DFT results

ordered Rb0.5K0.5VH3 in P-6m2 / r²SCAN+rVV10 / formation energy from the elements: -0.34 eV/atom
SrCa2C3S in P2_1 / BEEF-vdW / formation energy from the elements: -0.71 eV/atom